DFT results

AgGe2AsP2 (Cc) | DFT (r2SCAN) | mean interatomic distance between phosphorus and its 4 nearest neighbouring atoms: 2.398 Å | mean interatomic distance between arsenic and its 4 nearest neighbouring atoms: 2.471 Å